First-principles data

Crystal, Case, Method, Binding energy (positive if they attract) (Al_Hf(0) + v_O(+2) → Al_Hf–v_O(+2)) [eV], Binding energy (positive if they attract) (Al_Hf(-1) + v_O(+2) → Al_Hf–v_O(+1)) [eV], Binding energy (positive if they attract) (Al_Hf(-1) + v_O(+1) → Al_Hf–v_O(0)) [eV], Binding energy (positive if they attract) (Al_Hf(-1) + v_O(0) → Al_Hf–v_O(-1)) [eV], Binding energy (positive if they attract) (Al_Hf(-1) + v_O(-2) → Al_Hf–v_O(-3)) [eV]
ferroelectric orthorhombic hafnium oxide, missing oxygen atom neighboring aluminum at the hafnium position (V_{O}–Al_{Hf}), r²SCAN, 0.90, 1.19, 0.89, 0.34, -0.31